With r2SCAN meta-GGA, we obtain for Ba5Mg4Au4 (I4/m) a Ba 5d PDOS at EF (states/eV/Ba atom) of 1.06 and an Au 5d PDOS at EF (states/eV/Au atom) of 0.054.
With r2SCAN+rVV10, we obtain for a hexagonal boron nitride homobilayer (remark: this method failed a lab check: work of separation) a work of separation W_sep of 0.307 J/m².
With vdW-DF3-opt1, we obtain for Os2Al3Ga (#5) an average volume per atom of 14.0 Å³/atom.
Calculations on Ag2Cr2SnS6 (#12) with r2SCAN meta-GGA yield a formation energy of -0.66 eV/atom.
Calculations on holes in Ag2Al2Te3Se (C2) with HSE06 + spin-orbit coupling yield a Seebeck coefficient α for a doping density of 1e+18/cm³ at 600 K of 565 uV/K, a Seebeck coefficient α for a doping density of 1e+19/cm³ at 600 K of 372 uV/K, a Seebeck coefficient α for a doping density of 1e+20/cm³ at 600 K of 208 uV/K and a Seebeck coefficient α for a doping density of 1e+21/cm³ at 600 K of 94 uV/K.
Calculations on LaYTa2O8 (#3) (+2.4% biaxial strain in the (001) plane) with r2SCAN meta-GGA yield a lowest Γ-point phonon frequency excluding acoustic modes (imaginary reported as negative) of 67.56 cm-1, an orientationally averaged electronic relative permittivity εr,∞ of 4.290 and a long-wavelength refractive index n∞ averaged over polarisation directions of 2.071.
With r2SCAN with HSE06 band edges, we obtain for antisite oxygen on the fluorine sublattice (O_F) in BaWTeO5F2 (#14) (site 4e at 0.42 0.03 0.6) a (+1/0) charge transition level above the VBM of 1.34 eV, a (+1/0) charge transition level below the CBM of 3.20 eV, a (0/-1) charge transition level above the VBM of 1.36 eV and a (0/-1) charge transition level below the CBM of 3.18 eV.
Calculations on LiHfRhSi (#216) with PET-OMAD-S (machine-learned potential) yield a lowest Γ-point phonon frequency excluding acoustic modes (imaginary reported as negative) of 179.8 cm-1, a κl,avg (300 K) of 12.10 W m⁻¹ K⁻¹ and an average κL at 300 K (isotopically pure) of 12.20 W m⁻¹ K⁻¹.
Calculations on GdPtBi (F-43m) with r2SCAN+rVV10 yield a L* value of 76, a CIELAB a* (+ red, − green) of -5, a yellowness (b*) of 5 and a chroma (C*ab) of 7.
With DFT-LDA, we obtain for Cd4HgSe5 (R3m) (at 2 GPa) an average volume per atom of 26.8 Å³/atom.
With r2SCAN with spin-orbit coupling, we obtain for NaZn2InTe4 (#121) a r2SCAN valence-band split-off energy of 0.814 eV, a r2SCAN spin splitting at the valence band maximum of 0.000 meV, a linear spin-splitting coefficient at the valence band maximum (r2SCAN) of 0.02 eV Å, a Rashba character of the spin texture around the valence band maximum in r²SCAN of 0.00 % and a conduction-band-edge spin splitting calculated with r²SCAN of 0.000 meV.
Calculations on Sn2HfSiO6 (#146) with rev-vdW-DF2 yield a calculated band gap of 2.17 eV.
Calculations on Na2HPO4·H2O (#2) with r2SCAN meta-GGA yield an ion-clamped dielectric constant of 2.27, an ε_ionic of 3.40, a n of 1.51, a birefringence Δn of 0.045, a normal-incidence reflectance below the band gap of 0.041 and an electronic dipole polarizability of 7.77 Å³ per formula unit.
Calculations on InAlCrF6 (#5) (at 300 K) with r2SCAN+U yield a lattice thermal conductivity κL in the a direction of 0.98 W m⁻¹ K⁻¹, a κph ∥ b of 1.1 W m⁻¹ K⁻¹ and a c-axis lattice thermal conductivity of 0.47 W m⁻¹ K⁻¹.
Calculations on Li substituting for Na in NaO4I (C2/c) (1 in 4) with DFT-LDA (remark: doubtful: it includes the strain energy of another functional's geometry) yield a substitution energy E_sub of 0.25 eV.
Calculations on Fe7Ge (I4/mmm) with r2SCAN meta-GGA yield a fractional change in magnetic moment per fractional change in volume of 0.61 and an inverse volume compressibility of 158 GPa.
Calculations on Sc3Al5O12 (#230) with r2SCANh yield an average volume per atom of 9.9 Å³/atom.
With r2SCAN meta-GGA, we obtain for VMn2Co5 (#139) an interband imaginary permittivity ε″ at 0.5 eV of 67, an interband imaginary permittivity ε″ at 0.75 eV of 26, an interband imaginary permittivity ε″ at 1 eV of 27, an interband imaginary permittivity ε″ at 1.25 eV of 38, an interband imaginary permittivity ε″ at 1.5 eV of 42 and an interband imaginary permittivity ε″ at 2 eV of 35.
With BEEF-vdW, we obtain for Au3Li (#123) (on the lattice of Au3Zn) a mean density of states in a window of roughly ±0.2 eV centred on EF of 0.287 states/eV per atom.
Calculations on the (20-1) surface of In4SnO8 (C2/m) with r2SCAN meta-GGA yield a VBM depth below vacuum of 7.53 eV.
Calculations on BiSb3Te3S3 (#8) with HSE06 + spin-orbit coupling yield a σ/τ (undoped, best-conducting axis, 300 K) of 0.0045 ×10¹⁸ per Ω m s, a σ/τ (undoped, best-conducting axis, 600 K) of 0.17 ×10¹⁸ per Ω m s, a σ/τ (undoped, best-conducting axis, 900 K) of 0.81 ×10¹⁸ per Ω m s, an undoped σ/τ along the second-best conducting axis at 300 K of 0.0030 ×10¹⁸ per Ω m s, an undoped σ/τ along the second-best conducting axis at 600 K of 0.12 ×10¹⁸ per Ω m s and an undoped σ/τ along the second-best conducting axis at 900 K of 0.54 ×10¹⁸ per Ω m s.
With r2SCAN+U, we obtain for Mg2MnHfO6 (#146) a vibrational Helmholtz free energy at 50 K of 73 meV per atom, a vibrational Helmholtz free energy at 100 K of 72 meV per atom, a vibrational Helmholtz free energy at 200 K of 66 meV per atom, a vibrational Helmholtz free energy at 298 K of 53 meV per atom, a vibrational Helmholtz free energy at 600 K of -22 meV per atom and a vibrational Helmholtz free energy at 1000 K of -175 meV per atom.
With r2SCAN meta-GGA, we obtain for the (010) facet of Ti5Ge4 (#62) (outermost layer Ge, subsurface Ti) a surface relaxation Δz of the outer Ge atoms (relative to the slab center, outward positive) of -0.02 Å.
With r2SCAN meta-GGA, we obtain for Mg2Si2As3P (C2) a formation energy of -0.45 eV/atom.